| Compound | Symmetry | Theory | Result |
|---|---|---|---|
| cubic Fe2NiAl | F-43m, cubic | PET-OMat-S (machine-learned potential) | isotropic shear modulus μ (Hill approximation) 84.34 GPa; Young's modulus (Voigt–Reuss–Hill average) 216.6 GPa; elastic constant C11 223.4 GPa; elastic constant C12 138.9 GPa; elastic constant C44 133.6 GPa; highest Gamma-point phonon wavenumber of the calculated cell 339.1 1/cm |
| monoclinic Fr2Na3I5 | C2/m, monoclinic | r2SCAN | isotropic shear modulus μ (Hill approximation) 5.71 GPa; Young's modulus (Voigt–Reuss–Hill average) 14.87 GPa; Poisson's ratio (Voigt–Reuss–Hill average) 0.301; vL (polycrystal) 2.175 km/s; transverse elastic wave velocity in the polycrystal 1.161 km/s; elastic Debye temperature θD 108.5 K |